DFT results

B$_6$C$_7$Co$_{70}$P$_{17}$ glass by r²SCAN (remark: a learned potential made the glass; this method failed its lab check) => vibrational thermal conductivity at 300 K 0.84 W/(m K)
B$_{18}$Fe$_{68}$Zr$_{14}$ glass by r²SCAN (remark: a learned potential made the glass; this method failed its lab check) => vibrational thermal conductivity at 300 K 0.75 W/(m K)
amorphous Ni81B19 by r²SCAN (remark: a learned potential made the glass; this method failed its lab check) => vibrational thermal conductivity at 300 K 1 W/(m K)
B$_{13}$Co$_{44}$Fe$_{43}$ glass by r²SCAN (remark: a learned potential made the glass; this method failed its lab check) => vibrational thermal conductivity at 300 K 0.96 W/(m K)
amorphous Fe75B15Hf10 by r²SCAN (remark: a learned potential made the glass; this method failed its lab check) => vibrational thermal conductivity at 300 K 0.70 W/(m K)
B$_{28}$Fe$_{59}$Mo$_{13}$ glass by r²SCAN (remark: a learned potential made the glass; this method failed its lab check) => vibrational thermal conductivity at 300 K 0.81 W/(m K)
Co$_{21}$Fe$_{55}$P$_{24}$ glass by r²SCAN (remark: a learned potential made the glass; this method failed its lab check) => vibrational thermal conductivity at 300 K 0.89 W/(m K)
Co$_{35}$Fe$_{46}$Hf$_{10}$Zr$_9$ glass by r²SCAN (remark: a learned potential made the glass; some cells are partly ordered; this method failed its lab check) => vibrational thermal conductivity at 300 K 0.67 W/(m K)
B$_{10}$Co$_{10}$Fe$_{67}$Hf$_{13}$ glass by r²SCAN (remark: a learned potential made the glass; this method failed its lab check) => vibrational thermal conductivity at 300 K 0.67 W/(m K)
amorphous Ni50Si32Co18 by r²SCAN (remark: a learned potential made the glass; some cells are partly ordered; this method failed its lab check) => vibrational thermal conductivity at 300 K 0.83 W/(m K)
B$_{14}$Co$_{14}$Fe$_{72}$ glass by r²SCAN (remark: a learned potential made the glass; this method failed its lab check) => vibrational thermal conductivity at 300 K 0.94 W/(m K)